Compound  Symmetry  Method  Electrons per atom (filled shells, K 3p)  Band centre from the Fermi level (filled shells, K 3p) [eV]  Electrons per atom (filled shells, Ti 3d)  Band centre from the Fermi level (filled shells, Ti 3d) [eV]  Electrons per atom (filled shells, S 3p)  Band centre from the Fermi level (filled shells, S 3p) [eV]
KTi₆S₈  P3̄  DFT (r2SCAN)  6.0  -15.87  2.9  -2.90  4.7  -4.78